We ran r²SCAN+U on MnP4O12 (C2/c, monoclinic) and found that its energy above hull (E_hull) is 46 meV/atom and its volumetric mass density is 2.92 g cm⁻³.
When Ti5VC6 (C2/m, monoclinic) is calculated with r²SCAN, harmonic, the highest lattice vibrational frequency from the r2SCAN meta-GGA is 750 cm^-1, the lowest cell-doubling phonon frequency (r2SCAN, negative if imaginary) is 145 cm^-1, the upper-to-lower edge frequency ratio of the lowest phonon band gap (r2SCAN, 1 if no gap) is 1.06 and the C_V per unit volume at 298 K (r²SCAN, harmonic) is 2.853 MJ/(m³·K).
We ran r2SCAN on SrPd9Ge3 (C2/m) and found that its Sr-site V_zz is -1.18 ×10²¹ V/m², its quadrupole asymmetry parameter for strontium is 0.26, its Sr quadrupolar coupling constant C_Q (absolute value) is 8.72 MHz and its highest Sr NQR frequency is 1.44 MHz.
We ran r2SCAN on Mn4Co2GeSi (P-4m2) and found that its Re ε_r at 633 nm wavelength is 6.9 and its ε_2 at 633 nm is 29.